Calculated properties

crystal	space group	functional	calculated smallest direct gap [eV]
monoclinic MgZnPb₂P₄O₁₆	C2/m	WC	1.111